Ti$_{3}$TaMn$_{4}$ (No. 47) | r²SCAN | site moments (Ta): -0.28 μB
Sr2CePaAs4 (P2/m) | r2SCAN+rVV10 | site moments (Ce): 0.91 μB
Cs$_{2}$PaBr$_{5}$F (No. 107) | r2SCAN+rVV10 | site moments (Pa): 0.76 μB
Nb$_{6}$InBi (No. 200) | r²SCAN | site moments (Nb): 0.06 μB
La$_{4}$IrTe$_{3}$ (No. 13) | r2SCAN+rVV10 | site moments (Ir): -0.04 μB
K$_{3}$GdP$_{2}$ (No. 72) | r2SCAN+rVV10 | site moments (Gd): 7.02 μB | site moments (P): -0.05 μB
RbCd$_{2}$PuCl$_{8}$ (No. 2) | r2SCAN+rVV10 | site moments (Pu): 4.71 μB
perovskite CrPuO$_{3}$ | r2SCAN+U | site moments (Pu): 4.42 μB